Computed values

amorphous Si oxynitride with 20% N | r2SCAN meta-GGA (remark: a learned potential made the glass) | ΔEf: -2.458 eV per atom
amorphous Si72Mg14Ti8Sc6 oxynitride with 23% N | r2SCAN meta-GGA (remark: a learned potential made the glass) | ΔEf: -2.480 eV per atom
amorphous Te77Ge15Ga8 | r2SCAN+D3 (remark: a learned potential made the glass) | ΔEf: 0.003 eV per atom